{"formula": "Tl2Cr2SiTe6", "sg": "C2/m", "xc": "r2SCAN+rVV10", "shortest Si–Te bond length [Å]": 2.72, "shortest Cr–Te bond length [Å]": 2.74, "shortest Tl–Te bond length [Å]": 3.36}
{"formula": "Y₃Mg₃RhCuAl", "sg": "P6̄", "xc": "r2SCAN", "shortest Mg–Cu bond length [Å]": 2.68, "shortest Y–Rh bond length [Å]": 2.87, "shortest Mg–Al bond length [Å]": 2.95}
{"formula": "Tl₄AgZn₃F₁₂", "sg": "Im3̄m", "xc": "r2SCAN", "shortest Zn–F bond length [Å]": 1.97, "shortest Ag–F bond length [Å]": 2.21, "shortest Tl–F bond length [Å]": 2.96}
{"formula": "TlCoPaSe₃", "sg": "Cmcm", "xc": "r2SCAN+rVV10", "shortest Co–Se bond length [Å]": 2.42, "shortest Pa–Se bond length [Å]": 2.79, "shortest Tl–Se bond length [Å]": 3.27}